First-principles data

Crystal  Space group  Functional  Modulus of elasticity in shear [GPa]  Young modulus [GPa]
orthorhombic RuOs₂  Cmcm  r2SCAN  255  631